Calculations on the (001) surface of RbLi2Bi2SbTe3Se3 (Cm) with HSE06, as a correction to r2SCAN+rVV10 yield a surface IP (HSE06, most stable facet) of 2.18 eV and a surface electron affinity χ calculated with HSE06 of 0.72 eV.